DFT results

r2SCAN gives AlHf4N4 (space group I4/m) (at 4 GPa) (remark: without LO-TO splitting) a maximum zone-center phonon frequency (no LO-TO splitting) of 566 cm^-1. PBEsol gives tetragonal Fe2HfF8 (space group #121) (remark: without LO-TO splitting) a maximum zone-center phonon frequency (no LO-TO splitting) of 593 cm^-1.